Computed values

Within HSE06 with spin–orbit coupling, mobile holes (h⁺) in Ba2GeS4 in P2_1/m is found to have a Seebeck coefficient at 600 K (doping 1e+18 per cm³) of 640 μV/K, a Seebeck coefficient at 600 K (doping 1e+19 per cm³) of 442 μV/K and a Seebeck coefficient at 600 K (doping 1e+20 per cm³) of 248 μV/K.
Mobile holes (h⁺) in CuBS2 in I-42d was studied in r2SCAN with spin–orbit coupling, where its Seebeck coefficient at 600 K (doping 1e+18 per cm³) equals 713 μV/K, its Seebeck coefficient at 600 K (doping 1e+19 per cm³) equals 516 μV/K, its Seebeck coefficient at 600 K (doping 1e+20 per cm³) equals 329 μV/K and its Seebeck coefficient at 600 K (doping 1e+21 per cm³) equals 175 μV/K.
Mobile holes (h⁺) in CsAu2F7 in C2/c was studied in HSE06 with spin–orbit coupling (remark: The holes are so heavy that they may hop rather than move in bands, which the calculation assumes), where its Seebeck coefficient at 600 K (doping 1e+18 per cm³) equals 773 μV/K, its Seebeck coefficient at 600 K (doping 1e+19 per cm³) equals 575 μV/K, its Seebeck coefficient at 600 K (doping 1e+20 per cm³) equals 377 μV/K and its Seebeck coefficient at 600 K (doping 1e+21 per cm³) equals 180 μV/K.
Mobile holes (h⁺) in Ba5P2O2 in Ima2 was studied in HSE06 with spin–orbit coupling, where its Seebeck coefficient at 600 K (doping 1e+18 per cm³) equals 705 μV/K, its Seebeck coefficient at 600 K (doping 1e+19 per cm³) equals 507 μV/K, its Seebeck coefficient at 600 K (doping 1e+20 per cm³) equals 309 μV/K and its Seebeck coefficient at 600 K (doping 1e+21 per cm³) equals 120 μV/K.
Within HSE06 with spin–orbit coupling, electron transport in strontium chlorate in Fdd2 is found to have a Seebeck coefficient at 600 K (doping 1e+18 per cm³) of -737 μV/K, a Seebeck coefficient at 600 K (doping 1e+19 per cm³) of -539 μV/K, a Seebeck coefficient at 600 K (doping 1e+20 per cm³) of -342 μV/K and a Seebeck coefficient at 600 K (doping 1e+21 per cm³) of -155 μV/K.
Within r2SCAN with spin–orbit coupling, mobile holes (h⁺) in wurtzite boron nitride is found to have a Seebeck coefficient at 600 K (doping 1e+18 per cm³) of 636 μV/K, a Seebeck coefficient at 600 K (doping 1e+19 per cm³) of 438 μV/K, a Seebeck coefficient at 600 K (doping 1e+20 per cm³) of 244 μV/K and a Seebeck coefficient at 600 K (doping 1e+21 per cm³) of 89 μV/K.
Within r2SCAN with spin–orbit coupling, electron transport in ordered AlSb0.5P0.5 in I-42d is found to have a Seebeck coefficient at 600 K (doping 1e+18 per cm³) of -561 μV/K, a Seebeck coefficient at 600 K (doping 1e+19 per cm³) of -364 μV/K, a Seebeck coefficient at 600 K (doping 1e+20 per cm³) of -181 μV/K and a Seebeck coefficient at 600 K (doping 1e+21 per cm³) of -60 μV/K.
Within r2SCAN with spin–orbit coupling, mobile holes (h⁺) in Ca4BiNTe in Cmcm (remark: The undoped crystal's own electrons and holes change the coefficient by 10 μV/K or more up to 10¹⁸ per cm³ at 900 K, and the second set's often at heavier doping and lower temperature too. Those values hang on the gap, and on giving electrons and holes the same relaxation time. r2SCAN usually makes a gap too narrow. HSE06 gives these bands a gap of 0.87 eV) is found to have a Seebeck coefficient at 600 K (doping 1e+18 per cm³) of 446 μV/K, a Seebeck coefficient at 600 K (doping 1e+19 per cm³) of 262 μV/K and a Seebeck coefficient at 600 K (doping 1e+20 per cm³) of 122 μV/K.
Within r2SCAN with spin–orbit coupling, mobile holes (h⁺) in Sr6CaSn(BO3)6 in R-3 (remark: The holes are so heavy that they may hop rather than move in bands, which the calculation assumes) is found to have a Seebeck coefficient at 600 K (doping 1e+18 per cm³) of 847 μV/K, a Seebeck coefficient at 600 K (doping 1e+19 per cm³) of 649 μV/K, a Seebeck coefficient at 600 K (doping 1e+20 per cm³) of 450 μV/K and a Seebeck coefficient at 600 K (doping 1e+21 per cm³) of 252 μV/K.
Holes in BiAl2S4 in P4/nnc was studied in r2SCAN with spin–orbit coupling, where its Seebeck coefficient at 600 K (doping 1e+18 per cm³) equals 695 μV/K, its Seebeck coefficient at 600 K (doping 1e+19 per cm³) equals 496 μV/K, its Seebeck coefficient at 600 K (doping 1e+20 per cm³) equals 300 μV/K and its Seebeck coefficient at 600 K (doping 1e+21 per cm³) equals 114 μV/K.
Electrons in fergusonite LaNbO4 in C2/c was studied in HSE06 with spin–orbit coupling, where its Seebeck coefficient at 600 K (doping 1e+18 per cm³) equals -718 μV/K, its Seebeck coefficient at 600 K (doping 1e+19 per cm³) equals -520 μV/K, its Seebeck coefficient at 600 K (doping 1e+20 per cm³) equals -327 μV/K and its Seebeck coefficient at 600 K (doping 1e+21 per cm³) equals -157 μV/K.
Within r2SCAN with spin–orbit coupling, electron transport in SrCa2F6 in I4/mmm is found to have a Seebeck coefficient at 600 K (doping 1e+18 per cm³) of -517 μV/K, a Seebeck coefficient at 600 K (doping 1e+19 per cm³) of -321 μV/K and a Seebeck coefficient at 600 K (doping 1e+20 per cm³) of -141 μV/K.
Holes in ZrNb3O6 in R-3 was studied in HSE06 with spin–orbit coupling, where its Seebeck coefficient at 600 K (doping 1e+18 per cm³) equals 702 μV/K, its Seebeck coefficient at 600 K (doping 1e+19 per cm³) equals 504 μV/K, its Seebeck coefficient at 600 K (doping 1e+20 per cm³) equals 307 μV/K and its Seebeck coefficient at 600 K (doping 1e+21 per cm³) equals 119 μV/K.
Electron transport in Sr6Y2Al4O15 in C2 was studied in HSE06 with spin–orbit coupling, where its Seebeck coefficient at 600 K (doping 1e+18 per cm³) equals -473 μV/K, its Seebeck coefficient at 600 K (doping 1e+19 per cm³) equals -278 μV/K and its Seebeck coefficient at 600 K (doping 1e+20 per cm³) equals -110 μV/K.
Within r2SCAN with spin–orbit coupling, electron transport in zirconium triselenide in Cmcm (remark: The undoped crystal's own electrons and holes change the coefficient by 10 μV/K or more up to 10¹⁸ per cm³ at 600 K and up to 10¹⁹ at 900 K, and the second set's often at heavier doping and lower temperature too. Those values hang on the gap, and on giving electrons and holes the same relaxation time. r2SCAN usually makes a gap too narrow) is found to have a Seebeck coefficient at 600 K (doping 1e+18 per cm³) of -437 μV/K, a Seebeck coefficient at 600 K (doping 1e+19 per cm³) of -434 μV/K, a Seebeck coefficient at 600 K (doping 1e+20 per cm³) of -244 μV/K and a Seebeck coefficient at 600 K (doping 1e+21 per cm³) of -88 μV/K.
Within HSE06 with spin–orbit coupling, electrons in NH4Ge3O4(BO4) in P-1 is found to have a Seebeck coefficient at 600 K (doping 1e+18 per cm³) of -493 μV/K, a Seebeck coefficient at 600 K (doping 1e+19 per cm³) of -298 μV/K and a Seebeck coefficient at 600 K (doping 1e+20 per cm³) of -124 μV/K.